First-principles data

Crystal	Symmetry	Case	Method	Result
Mg2VRh3	No. 123	-	DFT-r2SCAN	interband ε_2 at 0.5 eV 66; interband ε_2 at 0.75 eV 50; interband ε_2 at 1 eV 50; interband ε_2 at 1.25 eV 36; interband ε_2 at 1.5 eV 29; interband ε_2 at 2 eV 25
Mg3RuO6	No. 148	-	DFT-r2SCAN	atomic volume 10.7 Å^3/atom
Sr3Tc2O7	I4/mmm	-	DFT-HSE06	calculated minimum direct band gap 3.16 eV
MgCo3O(PO4)3	P-1	-	r2SCAN+U shifted to the HSE06 gap	calculated excess of the optical onset over the energy gap 0.01 eV; direct absorption onset at α = 10 μm⁻¹ 2.63 eV; 589 nm absorption coefficient due to k-conserving transitions 0.00 per μm; photovoltaic efficiency limit of a 0.5 μm film from direct optical transitions 15.1 %
Li8SnO6	No. 148	-	DFT-r2SCAN	m*_DOS (electrons) 0.63 m0; effective density of states at the conduction band edge at 300 K 1.3e+19 cm^-3; energy of the next conduction band above the lowest one 3.50 eV; m_h* 3.1 m0; valence-band density-of-states effective mass 11 m0; valence band effective density of states N_v at 300 K 9.4e+20 cm^-3
ordered Hf1.5Ti0.5Fe	No. 38	at the lattice parameters of Hf3TiRu2	DFT-r2SCAN	net magnetic moment μ 0.40 Bohr magnetons per atom
TaW3	Immm	-	LDA (VWN)+SOC	near-Fermi-level density of states (DOS, window half-width ≈ 0.2 eV) 0.379 states/eV per atom; average v_F 7.458 10⁵ m/s
C5H10ClN3	No. 14	-	r2SCAN with spin–orbit coupling	energy separation of the spin-split valence bands 0.00 meV; valence-band spin-splitting constant 0.00 eV Å; energy separation of the spin-split conduction bands 0.00 meV; conduction-band spin-splitting coefficient α 0.00 eV Å
Mg3ZrAu2	No. 26	-	DFT-r2SCAN	orbital-resolved DOS at E_F for Zr 4d (eV⁻¹ per Zr atom) 1.42; orbital-resolved DOS at E_F for Au 5d (eV⁻¹ per Au atom) 0.071
AgTiO2	P2/m	-	r2SCAN+U	heat of formation -2.42 eV/atom
Cu2ZnIn2S5	Cm	As on S's site	the study of a defect (r2SCAN, along one configuration coordinate)	full width at half-maximum (FWHM) of the defect-related PL band at 300 K 0.20 eV
Ni6Co3S8	No. 44	-	DFT-r2SCAN	Ni 3d electron count per atom (filled states) 8.7; nickel 3d band centre (filled states only, Fermi level at zero) -2.52 eV; Co 3d electron count per atom (filled states) 7.7; cobalt 3d band centre (filled states only, Fermi level at zero) -2.38 eV; S 3p electron count per atom (filled states) 4.6; sulfur 3p band centre (filled states only, Fermi level at zero) -5.33 eV
Sc3PtSi3	C2/m	-	DFT-r2SCAN	DOS at E_F with SOC 0.41 per eV per atom; cohesive energy E_c including the spin-orbit interaction 5.47 eV/atom
C17H15BrO2S	No. 2	-	r2SCAN+rVV10	mean Bader charge on carbon atoms 0.02 e; mean Bader charge on hydrogen atoms 0.05 e; mean Bader charge on oxygen atoms -1.24 e; mean Bader charge on sulfur atoms 1.38 e; mean Bader charge on bromine atoms -0.09 e
MoO2Br2	No. 9	-	DFT-HSE06	calculated minimum direct band gap 2.21 eV
skippenite (Bi2Se2Te)	R-3m	+0.75% biaxial strain in the (0001) plane	rVV10	lowest optical-branch frequency at the BZ center (negative for an imaginary mode) 40.80 cm^-1